Simulation summary

tetragonal AgSe₈Y₅ (I4̄, #82) / SCAN0 / unit-cell volume (Z = 2) 656.2 Å³
hexagonal PTi (P6̄m2, #187) / PBEsol / unit-cell volume (Z = 1) 30.58 Å³
cubic GeHMn₃ (Pm3̄m, #221) / r2SCAN / conventional cell volume (5 atoms) 56.85 Å³ / volume per atom 11.37 Å³
hexagonal CMo (P6₃/mmc, #194) / r2SCAN / volume of the conventional unit cell 41.95 Å³ / number of atoms in the cell 4
Ca2TmMn4O8 (Amm2) / PBE+U / unit cell volume 413.7 Å³ / number of formula units Z 2
tetragonal AlIr₈ (I4/mmm, #139) / PET-OMat-S (machine-learned potential) / volume of the conventional unit cell (18 atoms) 260.7 Å³
Ca3WO6 (P-31c) / r2SCAN+U / unit cell volume 284.4 Å³ / number of formula units Z 2
LiTaO3 (Cmcm) / SevenNet-l3i5 (machine-learned potential) / unit cell volume (Z = 4) 293.1 Å³ / volume per atom 14.65 Å³